First-principles data

Calculations on monoclinic ordered AgScS₁.₅Se₀.₅ (C2) with WC yield a computed band gap of 1.62 eV.